Within r2SCAN+rVV10, the Ag3Sn(100)/SrAu2O4(100) interface is found to have a shortest film–substrate distance of 2.05 angstrom and an interface dipole potential of -0.874 eV.

LaNi2In2B [P4/mmm] was studied in DFT (PBEsol), where its bulk modulus B equals 113 GPa.

InAl4P3As2 [Imm2] was studied in DFT (r2SCAN) (remark: without LO-TO splitting), where its highest phonon wavenumber at q = 0 (without LO–TO splitting) equals 444 cm⁻¹.

C58H42 glass (mass density 2.461 g cm⁻³) was studied in r2SCAN+rVV10 (remark: a learned potential made the glass; the glass is under strong stress), where its κ_min (Cahill-Pohl, 300 K) equals 2.1 W/m-K, its Cahill-Pohl lower limit to the thermal conductivity at high T equals 5.6 W/m-K, its vL equals 13.7 km/s and its vT equals 7.82 km/s.

Within DFT (r2SCAN), Ti5CuSb3 [P63/mcm] is found to have a one-dimensional rms displacement of Ti atoms at 0 K of 0.043 angstrom, a one-dimensional rms displacement of Cu atoms at 0 K of 0.046 angstrom and a one-dimensional rms displacement of Sb atoms at 0 K of 0.034 angstrom.

EuMnI4 [P2/m] was studied in hybrid DFT (HSE06), where its theoretical band gap Eg equals 2.57 eV.

Within hybrid DFT (HSE06), Sr2CuO3 [Immm] (-1% uniaxial deformation along [001]) is found to have a lowest Γ-point phonon frequency excluding acoustic modes (imaginary reported as negative) of 118.8 cm⁻¹.

Within DFT (r2SCAN), MgPd5Sb [P4/mmm] is found to have a bare plasma frequency ωpl of 4.76 eV, an rms band velocity at the Fermi level of 7.76 ×10⁵ m/s, a ρ0 × λ of 17.6 ×10⁻¹⁶ Ω m², a smallest principal plasma frequency of 4.41 eV, an ωp,max of 5.40 eV and a ρ0λ along the best axis of 13.6 ×10⁻¹⁶ Ω m².

Gd2MoO3(SeO3)3 [P-1] was studied in DFT (r2SCAN), where its Gd 5d electron count per atom (filled states) equals 1.1, its normalized first moment of the occupied Gd 5d projected density of states about the VBM equals -3.39 eV, its Gd 4f electron count per atom (filled states) equals 7.1, its normalized first moment of the occupied Gd 4f projected density of states about the VBM equals -2.72 eV, its Mo 4d electron count per atom (filled states) equals 3.4 and its normalized first moment of the occupied Mo 4d projected density of states about the VBM equals -4.23 eV.

EuSi2O2N2 [P1] was studied in DFT (r2SCAN), where its valence-band separation Ev1 − Ev2 within the VBM spin channel equals 0.00 eV.

zincblende ZnS [F-43m] was studied in HSE06+D3, where its elastic tensor component C33 equals 110 GPa, its elastic tensor component C44 equals 49.6 GPa and its elastic tensor component C66 equals 49.6 GPa. Experiment gives it a C44 of 46.13 GPa (β, single crystal).

VPd14Ag [P4/mmm] was studied in DFT (r2SCAN), where its saturation magnetization equals 0.028 T and its spin polarization at EF equals -42 %.

the NbAu2(10-10)/AlInN2(010) [wurtzite (10-10)] interface was studied in r2SCAN+rVV10 (remark: this method failed a lab check: work of separation), where its work of separation per unit area equals 3.61 J m-2.

Within DFT (r2SCAN), ZrTa3Ru4 [Pmmm] is found to have a R(450 nm) of 54 %, a R(550 nm) of 49 %, a R(633 nm) of 46 % and a R(650 nm) of 46 %.

Within evGW0@PBEsol, SnSeTe [C2] is found to have an optical absorption threshold at 10 per micron of 1.200 eV, a reflectance R at λ = 589 nm of 54.70 %, a 589 nm refractive index of 3.864, an imaginary refractive index (589 nm) of 3.235, a 193 nm refractive index of 1.259 and an imaginary refractive index (193 nm) of 2.064.

La3CuO2S3 [Pnma] was studied in RPBE, where its ΔEf equals -2.30 eV per atom.

monolayer ZnPS3 stacked on monolayer BiTeCl was studied in HSE06 with r2SCAN's spin-orbit shift, where its theoretical band gap Eg of the bottom layer equals 1.54 eV and its theoretical band gap Eg of the top layer equals 3.43 eV.

Within DFT (r2SCAN), Cu12Be3Si4 [I-43d] is found to have a degree of current spin polarization (negative when minority-spin dominated) of 0.00 %, a minimum directional plasma frequency of 3.77 eV, a maximum plasma frequency over all directions of 3.77 eV, a resistivity–mean free path product of 23.4 10⁻¹⁶ Ω m², a resistivity times electron mean free path along the axis where the product is smallest of 23.4 10⁻¹⁶ Ω m² and a (ρλ)_max (worst axis) of 23.4 10⁻¹⁶ Ω m².

Within PET-OMat-S (machine-learned potential), CsNa2Bi [R-3m] is found to have a lowest Γ-point phonon frequency excluding acoustic modes (imaginary reported as negative) of 23.00 cm⁻¹.

Within r2SCAN+U, Mg7NiO8 [P4/mmm] (T/K = 600) is found to have a phonon frequency below which 50% of the heat is carried for a grain size of 100 nm of 174 cm⁻¹ and a phonon frequency below which 90% of the heat is carried for a grain size of 100 nm of 423 cm⁻¹.

Within r2SCAN+rVV10, ordered Mg0.2Cd0.8Se [I-4] is found to have an E_hull of 6 meV/atom, a cohesive energy of the solid of 2.93 eV per atom and a crystal density of 5.17 g/cm3.

Ca3Cu2Al4 [C2/m] was studied in DFT (r2SCAN), where its elastic tensor component C46 equals -1.4 GPa.

Within DFT (PBEsol), CdHg3S2Te2 [Amm2] is found to have a cell volume per atom of 29.6 Å³/atom.

Within DFT (r2SCAN), Ti3AgAl4 [P2/m] is found to have a cell length a of 4.927 angstrom, a unit-cell edge length b of 2.833 angstrom and a lattice parameter c of 9.440 angstrom.

Ba4YMn3O12 [R-3m] was studied in r2SCAN+U, where its magnetic moment per atom equals 0.00 Bohr magnetons per atom.

Within PET-OMAD-S (machine-learned potential), MgO2 [Pa-3] is found to have a cell volume per atom of 9.5 Å³/atom.

Within DFT (r2SCAN), U4Ir7Be6 [Im-3m] is found to have a magnetic moment per atom of 0.00 Bohr magnetons per atom.

Within hybrid DFT (HSE06), ordered BeSe0.5S0.5 [I-42d] is found to have a theoretical band gap Eg of 3.68 eV.

Holes in Mg2C3 [Pnnm] was studied in HSE06 + spin-orbit coupling, where its Seebeck coefficient (1e+18 cm⁻³ doping, 300 K) equals 604 μV K⁻¹, its Seebeck coefficient (1e+19 cm⁻³ doping, 300 K) equals 406 μV K⁻¹, its Seebeck coefficient (1e+20 cm⁻³ doping, 300 K) equals 212 μV K⁻¹ and its Seebeck coefficient (1e+21 cm⁻³ doping, 300 K) equals 65 μV K⁻¹.

Within r2SCAN+rVV10, TlMnNpSe3 [P21/m] is found to have a thallium electric field gradient (Vzz) of 4.33 ×10²¹ V/m², an EFG asymmetry (Tl) of 0.65, a manganese electric field gradient (Vzz) of 2.09 ×10²¹ V/m², an EFG asymmetry (Mn) of 0.81, a modulus of the manganese nuclear quadrupole coupling e²Qq/h of 16.6 MHz and a highest pure quadrupole resonance frequency of manganese of 4.54 MHz.

Y15C19 [P4/mnc] was studied in DFT (r2SCAN), where its bulk modulus B equals 118 GPa.

Sr2Mg2Zn15 [R-3m] was studied in DFT (r2SCAN), where its crystal density equals 6.14 g/cm3, its formation energy with respect to competing phases equals 35 meV/atom, its cohesive energy of the solid equals 1.72 eV per atom and its total DOS at the Fermi energy equals 0.37 per eV per atom.